Computed values

r2SCAN+rVV10 gives Ge$_4$F$_4$I$_3$Br in Cm, no. 8 a unit-cell volume of 591.7 Å³ and a number of formula units Z of 2.

SevenNet-0 (machine-learned potential) predicts that Ni$_2$AuGa in P4/mmm, no. 123 has a conventional cell volume of 53.67 Å³ and a number of atoms in the cell of 4.

r2SCAN+rVV10 gives Ba3Sn2Sb4 in C2/m a conventional cell volume (Z = 2) of 659.7 Å³.

LAK gives BaSrMgP$_2$ in Cmc2$_1$, no. 36 a cell volume V (Z = 4) of 581.6 Å³ and a volume per atom of 29.08 Å³.

MACE-MPA-0+D3(BJ) (machine-learned potential) predicts that ordered CdSe$_{0.5}$Te$_{0.5}$ in Pmc2$_1$, no. 26 has a conventional cell volume of 254.6 Å³ and a number of atoms in the cell of 8.

r2SCAN+rVV10 predicts that gallium sesquisulfide in C2/m, no. 12 has a unit cell volume of 384.8 Å³ and a number of atoms in the cell of 20.

PET-OMAD-S (machine-learned potential) gives Cd$_3$Pt$_4$Zn in I4/mmm, no. 139 a unit cell volume of 256.3 Å³, a number of formula units Z of 2 and a volume per atom of 16.02 Å³.

optB86b-vdW predicts that PrHCl$_2$ in P6$_3$/mmc, no. 194 has a unit-cell volume of 174.0 Å³ and a number of atoms in the cell of 8.